Task: estimate the r2SCAN result for Ag₃ReBr₂Cl₆ (No. 12).
Answer: energy width of the spin-wave spectrum 92 meV